First-principles data

ScZrSi (space group No. 129) was studied in r2SCAN, where its 3d-projected electron count per Sc site in the occupied bands equals 1.7, its mean energy of the filled scandium 3d states measured from the Fermi level equals -1.65 eV, its 4d-projected electron count per Zr site in the occupied bands equals 3.2, its mean energy of the filled zirconium 4d states measured from the Fermi level equals -1.64 eV, its 3p-projected electron count per Si site in the occupied bands equals 3.3 and its mean energy of the filled silicon 3p states measured from the Fermi level equals -2.38 eV.

Mg2Ru5B4 (space group No. 55) was studied in r2SCAN, where its intraband plasma frequency equals 3.18 eV, its rms Fermi velocity ⟨v_F²⟩^(1/2) equals 3.22 ×10⁵ m/s, its ρλ equals 17.5 ×10⁻¹⁶ Ω m², its minimum plasma frequency equals 2.43 eV, its max. plasma freq. equals 3.89 eV and its ρ_0λ along the best axis equals 11.4 ×10⁻¹⁶ Ω m².

The (001) surface of Fe2Pd5 (space group C2/c) (7.0 Å film) was studied in HSE06 (remark: doubtful: it includes the strain energy of another functional's geometry), where its E_surf equals 1.57 J/m².

Within PET-OMat-S (machine-learned potential), Al2BP3 (space group No. 119) is found to have an E_form of -0.34 eV/atom.

Sc2Fe2Al (space group No. 71) was studied in MACE-MPA-0 (machine-learned potential), where its compression modulus equals 91 GPa.

NiAgZn2 (space group No. 123) was studied in r2SCAN, where its stiffness coefficient c11 equals 190 GPa, its stiffness coefficient c12 equals 81.7 GPa, its stiffness coefficient c13 equals 120 GPa, its stiffness coefficient c33 equals 134 GPa, its stiffness coefficient c44 equals 68.0 GPa and its stiffness coefficient c66 equals 48.3 GPa.

SrRhGe2Si (space group No. 107) was studied in SevenNet-0 (machine-learned potential), where its c44 equals 19.19 GPa, its ν_VRH equals 0.409, its longitudinal sound speed in the polycrystalline material equals 4.311 km/s, its transverse acoustic velocity v_T in polycrystalline form equals 1.690 km/s and its θ_D^el equals 210.7 K.

Within r²SCAN+SOC, n-type conduction in KHCO3 (space group No. 14) is found to have a maximum PF/τ at 300 K of 4.2 ×10¹⁰ W/(m K² s), a maximum PF/τ at 600 K of 9.2 ×10¹⁰ W/(m K² s) and a maximum PF/τ at 900 K of 17 ×10¹⁰ W/(m K² s).

A N substitutional on O (NO) in LiAlSi2O6 (space group No. 15) (8f site at (0.11, 0.42, 0.14)) was studied in r²SCAN with HSE06 band edges (remark: further charges may be stable), where its luminescence band width at 300 K for capture of an electron by the defect with charge 0 equals 0.91 eV.

Within r²SCAN+rVV10 shifted to the HSE06 gap, BaCaZnBi2 (space group No. 36) is found to have a calculated absorption onset relative to the band gap of 0.13 eV, a photon energy at which the direct absorption coefficient reaches 10 μm⁻¹ of 1.71 eV, a direct-transition absorption coefficient α(589 nm) of 27 per μm and an ideal solar conversion efficiency of a 0.5 micron thick PV cell without phonon-assisted absorption of 7.4 %.

Within r2SCAN, La2Ni16Al (space group No. 160) is found to have a nearest-neighbour bond length d(Ni–Al) of 2.30 Å, a first-neighbor distance r(Ni–Ni) of 2.37 Å and a nearest-neighbour bond length d(La–Ni) of 2.93 Å.

Within r²SCAN+rVV10, Ba2Zn(001) (space group No. 139) is found to have an E_surf of 0.33 J/m².

Within r2SCAN, Zr3Rh2AuZn3 (space group No. 189) is found to have a nearest-neighbour bond length d(Au–Zn) of 2.61 Å, a nearest-neighbour bond length d(Rh–Zn) of 2.67 Å and a nearest-neighbour bond length d(Zr–Rh) of 2.78 Å.

Within HSE06, Ca3CuRhO6 (space group No. 15) is found to have a high-frequency dielectric constant ε_∞ of 4.77, an index of refraction of 2.18, a Δn of 0.280, a R (below E_g) of 0.138 and an α_el of 17.7 Å³ per formula unit.

Within r²SCAN with HSE06 band edges, a ZrSi2 contact on ZnSe(001) (remark: this method failed a lab check: a barrier's change between two contacts on one III–V crystal; this method failed a lab check: a barrier's change between two nitrides or other such compounds on Si or Ge) is found to have an n-type Schottky barrier height of 1.10 eV and a p-type Schottky barrier height of 1.19 eV.

LiSb3O4Cl2 (space group No. 38) was studied in r²SCAN+rVV10, where its G-modulus equals 29 GPa and its Young modulus equals 76 GPa.